First-principles data

LiFe2I2Br6 (space group P-1, #2) by r²SCAN+U+rVV10 → unit-cell volume 374.3 Å³, number of atoms in the cell 11, volume per atom 34.03 Å³
YAlBN3 (space group P3m1, #156) by PBE → unit cell volume 137.4 Å³, number of formula units Z 2